* orthorhombic UAuRbTe3 in Cmcm, No. 63: r2SCAN+rVV10 nearest-neighbour bond length d(Au–Te) 2.73 Å, nearest-neighbour bond length d(U–Te) 3.06 Å, nearest-neighbour bond length d(Rb–Te) 3.66 Å
* trigonal SrGeWO6 in P312, No. 149: r²SCAN nearest-neighbour bond length d(Ge–O) 1.90 Å, nearest-neighbour bond length d(W–O) 1.92 Å, nearest-neighbour bond length d(Sr–O) 2.55 Å
* Mg2Pt2Sn in Immm: r²SCAN Pt–Pt nearest-neighbor distance 2.62 Å, nearest-neighbour bond length d(Pt–Sn) 2.64 Å, nearest-neighbour bond length d(Mg–Pt) 2.79 Å
* triclinic C28H30O2S2 in P-1, No. 2: r2SCAN+rVV10 nearest-neighbour bond length d(C–H) 1.08 Å, nearest-neighbour bond length d(C–O) 1.22 Å, C–C nearest-neighbor distance 1.37 Å, nearest-neighbour bond length d(C–S) 1.70 Å